Crystal; Space group; System; Functional; Remark; Result
CuLaCaS3; #62; -; r2SCAN; -; bulk modulus B_0 70 GPa
CuInTe2(110) [I-42d] covered by NdTe(100) [Fm-3m], lattice match 2; -; -; r²SCAN+rVV10; this method failed a lab check: work of separation; ideal work of separation 0.869 J/m²
ZnBa3ON2; #123; C substitutional on O; HSE06; further charges may be stable; "(0/-1) defect level above the top of the valence band 0.57 eV; (0/-1) defect level below the bottom of the conduction band 0.72 eV"
V2MnSe4; #12; -; r2SCAN; -; "average Bader volume per Mn atom 12.1 Å³; average Bader volume per V atom 10.6 Å³; average Bader volume per Se atom 26.9 Å³"